First-principles data

With r2SCAN+U, we obtain for Zn2WO4 [C2/c, monoclinic] a Froehlich coupling parameter of the electron polaron of 1.82, an electron-polaron binding energy E_b of 87 meV, an electron polaron effective mass of 1.2 m_e, a hole Fröhlich coupling constant of 1.43, a hole polaron binding energy of 68 meV and a m* (hole polaron) of 0.72 m_e.
When Cu2S (P43212) is measured, the density is 5.93 g/cm³ (tetragonal, quenched high-pressure form, specific gravity). When Cu2S (phase not stated) is measured, the cohesive energy is 3.55 eV per atom (heats of formation). With r²SCAN, we obtain for Cu2S [P4_32_12, tetragonal] an energy above the hull (EAH) of 25 meV/atom, an atomisation energy per atom of 3.78 eV/atom and a theoretical density of 6.05 g/cm^3.
With r2SCAN+rVV10, we obtain for AgGaSnS4 [I-4, tetragonal] an Ag RMS displacement per axis at 0 K of 0.053 Å, a Ga RMS displacement per axis at 0 K of 0.047 Å, a Sn RMS displacement per axis at 0 K of 0.040 Å and a S RMS displacement per axis at 0 K of 0.055 Å.
Calculations on a substitutional lithium impurity at the magnesium site (Li_{Mg}) in sellaite (MgF2) with HSE06 (remark: further charges may be stable) yield an emission FWHM at room temperature for electron capture in charge state 0 of 0.80 eV.
Calculations on Mg6Rh2Pt [P-3m1, trigonal] with SOGGA11 yield an average volume per atom of 17.6 Å³ per atom.
Calculations on C4I4S3 [P-1, triclinic] with rVV10 yield an average volume per atom of 26.3 Å³ per atom.
With HSE06, we obtain for ordered Mg0.25Cd0.5Hg0.25O [Cmmm, orthorhombic] an average volume per atom of 12.5 Å³ per atom.
Calculations on Ba3Zn2In4 [C2/m, monoclinic] with r²SCAN yield an energy width ΔE of the hyperbolic window of 0.00 eV and an average interband ε₂ between 800 and 2500 nm of 34.
With r2SCAN+rVV10 with HSE06 band edges, we obtain for the Sr3BiN(100)/ZrS3(001) heterointerface, coincidence cell 2 a ΔE_v (Sr3BiN relative to ZrS3) of 1.73 eV and a ΔE_c (Sr3BiN relative to ZrS3) of 0.491 eV.
With GGA-PBEsol, we obtain for MgSc3Ir2 [P4/mmm, tetragonal] an elastic stiffness coefficient c33 of 89.56 GPa, an elastic stiffness coefficient c44 of 54.82 GPa, a ħω_p (directional average) of 3.974 eV, a ħω_p,ab of 3.717 eV, a c-axis Drude plasma frequency of 4.443 eV and a (ρλ)_avg over directions of 16.77 10⁻¹⁶ Ω m².
Calculations on Y2Pt5P2 [P4/mmm, tetragonal] with HSE06 yield a calculated bandgap of 0.00 eV.
Calculations on Ca2HgNSb [P4/mmm] with r²SCAN yield a density of electronic states g(E) within roughly 0.2 eV on either side of the Fermi level of 0.249 states/eV per atom.
With r²SCAN, we obtain for Fr2TlGdF6 [Fm-3m, cubic] an energy above the hull (EAH) of 4 meV/atom, a theoretical density of 6.56 g/cm^3 and an E_form (SOC) of -3.250 eV/atom.
Calculations on CuAgCdSiSe2Te2 [C2, monoclinic] with PET-OMat-S (machine-learned potential) yield an average volume per atom of 27.5 Å³ per atom.
With r²SCAN, we obtain for La3RhPd2In3 [P-62m, hexagonal] (remark: metallic, and in good metals electrons carry most of the heat) a Pugh's ductility index (B/G) of 3.61, a longitudinal speed of sound of 3.69 km/s, a speed of sound (transverse waves) of 1.66 km/s, a Debye-averaged speed of sound of 1.87 km/s, a θ_D of 194 K and a κ_min of 0.47 W/(m K).
With r²SCAN, we obtain for Pd2Se3 [C2/m] a volume-specific absorption cross-section σ_abs/V of a small sphere in H₂O (400–700 nm) of 18 μm²/μm³ and a volume-specific absorption cross-section σ_abs/V of a small sphere in H₂O (700–1350 nm) of 4.2 μm²/μm³.